Simulation summary

LuZrPSe (R3m) by r2SCAN => phonon-limited in-plane resistivity ρab at room temperature 45.83 uOhm cm, phonon-limited resistivity along the c axis at room temperature 127.3 uOhm cm, e-ph coupling constant 0.229, electronic mean free path ℓ at room temperature 8.153 nm
TaTiPd2Cu2Al2 (P-4m2) by r2SCAN => phonon-limited in-plane resistivity ρab at room temperature 33.71 uOhm cm, phonon-limited resistivity along the c axis at room temperature 35.87 uOhm cm, e-ph coupling constant 0.349, electronic mean free path ℓ at room temperature 5.862 nm